DFT results

DFT-r2SCAN predicts that orthorhombic intermetallic Hf2Zr3Al (space group Pmc21) has a principal EFG component Vzz at the Al site of 1.86 ×10²¹ V/m², an EFG asymmetry parameter η at the Al site of 0.49, an Al quadrupolar coupling constant CQ (absolute value) of 6.58 MHz and a highest-frequency Al NQR line of 1.89 MHz. r2SCAN+U predicts that CaAgMnCl6 (space group P-31c) has a principal EFG component Vzz at the Ag site of -0.87 ×10²¹ V/m², an EFG asymmetry parameter η at the Ag site of 0.00, a principal EFG component Vzz at the Ca site of 1.04 ×10²¹ V/m², an EFG asymmetry parameter η at the Ca site of 0.00, a Ca quadrupolar coupling constant CQ (absolute value) of 1.02 MHz and a highest-frequency Ca NQR line of 0.219 MHz. DFT-r2SCAN predicts that tetragonal intermetallic Zr2NbGa (space group P4/mmm) has a principal EFG component Vzz at the Zr site of 3.67 ×10²¹ V/m², an EFG asymmetry parameter η at the Zr site of 0.00, a Zr quadrupolar coupling constant CQ (absolute value) of 15.6 MHz, a highest-frequency Zr NQR line of 4.69 MHz, a principal EFG component Vzz at the Nb site of 5.86 ×10²¹ V/m² and an EFG asymmetry parameter η at the Nb site of 0.00. DFT-r2SCAN gives orthorhombic ClHLi2O (space group Pnma) a principal EFG component Vzz at the Li site of 0.181 ×10²¹ V/m², an EFG asymmetry parameter η at the Li site of 0.92, a Li quadrupolar coupling constant CQ (absolute value) of 0.175 MHz, a highest-frequency Li NQR line of 0.099 MHz, a principal EFG component Vzz at the O site of 12.4 ×10²¹ V/m² and an EFG asymmetry parameter η at the O site of 0.06. DFT-r2SCAN predicts that tetragonal barium zinc gallium phosphide BaZn2GaP (space group I4mm) has a principal EFG component Vzz at the Ba site of 4.73 ×10²¹ V/m², an EFG asymmetry parameter η at the Ba site of 0.00, a Ba quadrupolar coupling constant CQ (absolute value) of 27.0 MHz, a highest-frequency Ba NQR line of 13.5 MHz, a principal EFG component Vzz at the Zn site of -3.96 ×10²¹ V/m² and an EFG asymmetry parameter η at the Zn site of 0.80. DFT-r2SCAN predicts that orthorhombic intermetallic Mg2CuGa (space group Cmcm) has a principal EFG component Vzz at the Mg site of -0.74 ×10²¹ V/m², an EFG asymmetry parameter η at the Mg site of 0.71, a Mg quadrupolar coupling constant CQ (absolute value) of 3.54 MHz, a highest-frequency Mg NQR line of 0.983 MHz, a principal EFG component Vzz at the Cu site of 4.01 ×10²¹ V/m² and an EFG asymmetry parameter η at the Cu site of 0.69. DFT-r2SCAN predicts that Sc4Ni2RhZn (space group R-3m) has a principal EFG component Vzz at the Zn site of 0.18 ×10²¹ V/m², an EFG asymmetry parameter η at the Zn site of 0.00, a Zn quadrupolar coupling constant CQ (absolute value) of 0.521 MHz and a highest-frequency Zn NQR line of 0.156 MHz. DFT-r2SCAN predicts that trigonal intermetallic BaSrPd2In2 (space group P-3m1) has a principal EFG component Vzz at the In site of 21.4 ×10²¹ V/m², an EFG asymmetry parameter η at the In site of 0.00, an In quadrupolar coupling constant CQ (absolute value) of 400 MHz and a highest-frequency In NQR line of 66.7 MHz. r2SCAN+rVV10 predicts that monoclinic AuBr3H3S (space group Pc) has a principal EFG component Vzz at the S site of -13.0 ×10²¹ V/m², an EFG asymmetry parameter η at the S site of 0.25, a S quadrupolar coupling constant CQ (absolute value) of 21.8 MHz and a highest-frequency S NQR line of 11.0 MHz. DFT-r2SCAN gives tetragonal tantalum niobium oxide TaNb2O6 (space group P42/mnm) a principal EFG component Vzz at the Ta site of -22.0 ×10²¹ V/m², an EFG asymmetry parameter η at the Ta site of 0.61, a Ta quadrupolar coupling constant CQ (absolute value) of 1683 MHz, a highest-frequency Ta NQR line of 347 MHz, a principal EFG component Vzz at the Nb site of 9.27 ×10²¹ V/m² and an EFG asymmetry parameter η at the Nb site of 0.35. DFT-r2SCAN gives Y8PdCu2 (space group C2/m) a principal EFG component Vzz at the Pd site of 3.16 ×10²¹ V/m², an EFG asymmetry parameter η at the Pd site of 0.20, a Pd quadrupolar coupling constant CQ (absolute value) of 50.5 MHz, a highest-frequency Pd NQR line of 15.0 MHz, a principal EFG component Vzz at the Cu site of -4.48 ×10²¹ V/m² and an EFG asymmetry parameter η at the Cu site of 0.86. r2SCAN+rVV10 gives KNpS3 (space group Pm-3m) a principal EFG component Vzz at the K site of -0.01 ×10²¹ V/m², a principal EFG component Vzz at the S site of 0.48 ×10²¹ V/m², an EFG asymmetry parameter η at the S site of 0.82, a S quadrupolar coupling constant CQ (absolute value) of 0.810 MHz and a highest-frequency S NQR line of 0.449 MHz. DFT-r2SCAN gives Ti3Rh2Au3 (space group P-62m) a principal EFG component Vzz at the Ti site of 3.40 ×10²¹ V/m², an EFG asymmetry parameter η at the Ti site of 0.49, a Ti quadrupolar coupling constant CQ (absolute value) of 20.3 MHz, a highest-frequency Ti NQR line of 4.25 MHz, a principal EFG component Vzz at the Rh site of 5.33 ×10²¹ V/m² and an EFG asymmetry parameter η at the Rh site of 0.00. r2SCAN+rVV10 gives tetragonal cadmium indium selenide CdIn2Se4 (space group I-42m) a principal EFG component Vzz at the Cd site of 0.56 ×10²¹ V/m² and an EFG asymmetry parameter η at the Cd site of 0.11. DFT-r2SCAN gives CaP2O6 (space group C2/c) a principal EFG component Vzz at the Ca site of 2.79 ×10²¹ V/m², an EFG asymmetry parameter η at the Ca site of 0.60, a Ca quadrupolar coupling constant CQ (absolute value) of 2.75 MHz, a highest-frequency Ca NQR line of 0.567 MHz, a principal EFG component Vzz at the P site of -7.69 ×10²¹ V/m² and an EFG asymmetry parameter η at the P site of 0.34. DFT-r2SCAN predicts that Ni8RhSe8 (space group Fm-3m) has a principal EFG component Vzz at the Ni site of -4.54 ×10²¹ V/m², an EFG asymmetry parameter η at the Ni site of 0.00, a Ni quadrupolar coupling constant CQ (absolute value) of 17.8 MHz, a highest-frequency Ni NQR line of 8.89 MHz and a principal EFG component Vzz at the Rh site of 0.00 ×10²¹ V/m². DFT-r2SCAN gives tetragonal intermetallic V3CrMn4 (space group P4/mmm) a principal EFG component Vzz at the Cr site of -1.80 ×10²¹ V/m², an EFG asymmetry parameter η at the Cr site of 0.00, a Cr quadrupolar coupling constant CQ (absolute value) of 6.53 MHz and a highest-frequency Cr NQR line of 3.26 MHz. DFT-r2SCAN gives Y2Pt3Al (space group P63/mmc) a principal EFG component Vzz at the Y site of 1.79 ×10²¹ V/m², an EFG asymmetry parameter η at the Y site of 0.00, a principal EFG component Vzz at the Al site of -0.92 ×10²¹ V/m², an EFG asymmetry parameter η at the Al site of 0.00, an Al quadrupolar coupling constant CQ (absolute value) of 3.28 MHz and a highest-frequency Al NQR line of 0.984 MHz. DFT-r2SCAN gives tetragonal hafnium zirconium titanium silicide HfZr4TiSi4 (space group P4/m) a principal EFG component Vzz at the Si site of 2.08 ×10²¹ V/m² and an EFG asymmetry parameter η at the Si site of 0.01. DFT-r2SCAN gives orthorhombic intermetallic CaIr2Zn3 (space group Cmcm) a principal EFG component Vzz at the Ca site of -4.31 ×10²¹ V/m², an EFG asymmetry parameter η at the Ca site of 0.19, a Ca quadrupolar coupling constant CQ (absolute value) of 4.25 MHz and a highest-frequency Ca NQR line of 0.908 MHz. DFT-r2SCAN predicts that brannerite-type CuO6V2 (space group C2/m) has a principal EFG component Vzz at the Cu site of 14.5 ×10²¹ V/m², an EFG asymmetry parameter η at the Cu site of 0.42, a Cu quadrupolar coupling constant CQ (absolute value) of 77.0 MHz, a highest-frequency Cu NQR line of 39.6 MHz, a principal EFG component Vzz at the V site of 4.89 ×10²¹ V/m² and an EFG asymmetry parameter η at the V site of 0.41. r2SCAN+rVV10 predicts that rhombohedral yttrium indium sulfide Y2InS (space group R3m) has a principal EFG component Vzz at the In site of -27.8 ×10²¹ V/m², an EFG asymmetry parameter η at the In site of 0.00, an In quadrupolar coupling constant CQ (absolute value) of 519 MHz, a highest-frequency In NQR line of 86.5 MHz and a principal EFG component Vzz at the S site of 0.02 ×10²¹ V/m². DFT-r2SCAN gives K2LiV5O14·5H2O (space group P-1) a principal EFG component Vzz at the Li site of -0.052 ×10²¹ V/m², an EFG asymmetry parameter η at the Li site of 0.83, a Li quadrupolar coupling constant CQ (absolute value) of 0.051 MHz and a highest-frequency Li NQR line of 0.028 MHz. DFT-r2SCAN predicts that Ca2Y (space group P-3m1) has a principal EFG component Vzz at the Ca site of -0.75 ×10²¹ V/m², an EFG asymmetry parameter η at the Ca site of 0.00, a Ca quadrupolar coupling constant CQ (absolute value) of 0.740 MHz, a highest-frequency Ca NQR line of 0.158 MHz, a principal EFG component Vzz at the Y site of 3.31 ×10²¹ V/m² and an EFG asymmetry parameter η at the Y site of 0.00. r2SCAN+rVV10 predicts that CsBaAcCl6 (space group P-31c) has a principal EFG component Vzz at the Cs site of 4.14 ×10²¹ V/m², an EFG asymmetry parameter η at the Cs site of 0.00, a Cs quadrupolar coupling constant CQ (absolute value) of 0.344 MHz, a highest-frequency Cs NQR line of 0.074 MHz, a principal EFG component Vzz at the Ba site of 5.30 ×10²¹ V/m² and an EFG asymmetry parameter η at the Ba site of 0.00. DFT-r2SCAN gives orthorhombic BaCaCuGeSi2 (space group Fmmm) a principal EFG component Vzz at the Ba site of 5.25 ×10²¹ V/m², an EFG asymmetry parameter η at the Ba site of 0.43, a Ba quadrupolar coupling constant CQ (absolute value) of 29.9 MHz, a highest-frequency Ba NQR line of 15.4 MHz, a principal EFG component Vzz at the Ca site of 0.58 ×10²¹ V/m² and an EFG asymmetry parameter η at the Ca site of 0.33. DFT-r2SCAN predicts that orthorhombic intermetallic Ca2MgSn5 (space group Pbam) has a principal EFG component Vzz at the Ca site of -0.16 ×10²¹ V/m², an EFG asymmetry parameter η at the Ca site of 0.17, a Ca quadrupolar coupling constant CQ (absolute value) of 0.155 MHz, a highest-frequency Ca NQR line of 0.033 MHz, a principal EFG component Vzz at the Mg site of 0.20 ×10²¹ V/m² and an EFG asymmetry parameter η at the Mg site of 0.29. r2SCAN+U gives monoclinic rubidium barium plutonium oxide Rb3BaPu2O9 (space group Cm) a principal EFG component Vzz at the Ba site of -7.14 ×10²¹ V/m², an EFG asymmetry parameter η at the Ba site of 0.02, a Ba quadrupolar coupling constant CQ (absolute value) of 40.8 MHz and a highest-frequency Ba NQR line of 20.4 MHz. DFT-r2SCAN predicts that Mg4RhPt2Au (space group R-3m) has a principal EFG component Vzz at the Rh site of -1.06 ×10²¹ V/m² and an EFG asymmetry parameter η at the Rh site of 0.00. r2SCAN+rVV10 predicts that monoclinic GaSi2Te6 (space group C2/c) has a principal EFG component Vzz at the Ga site of -3.34 ×10²¹ V/m², an EFG asymmetry parameter η at the Ga site of 0.17, a Ga quadrupolar coupling constant CQ (absolute value) of 13.8 MHz, a highest-frequency Ga NQR line of 6.93 MHz, a principal EFG component Vzz at the Si site of 0.86 ×10²¹ V/m² and an EFG asymmetry parameter η at the Si site of 0.66. DFT-r2SCAN predicts that tetragonal intermetallic Ti2RhGa (space group P4/mmm) has a principal EFG component Vzz at the Ti site of -2.00 ×10²¹ V/m², an EFG asymmetry parameter η at the Ti site of 0.56, a Ti quadrupolar coupling constant CQ (absolute value) of 11.9 MHz, a highest-frequency Ti NQR line of 2.48 MHz, a principal EFG component Vzz at the Rh site of 0.36 ×10²¹ V/m² and an EFG asymmetry parameter η at the Rh site of 0.00. r2SCAN+U gives Na2Mn(SeO4)2·2H2O (space group P21/c) a principal EFG component Vzz at the Na site of -0.87 ×10²¹ V/m², an EFG asymmetry parameter η at the Na site of 0.45, a Na quadrupolar coupling constant CQ (absolute value) of 2.19 MHz, a highest-frequency Na NQR line of 1.13 MHz, a principal EFG component Vzz at the Mn site of 2.78 ×10²¹ V/m² and an EFG asymmetry parameter η at the Mn site of 0.74.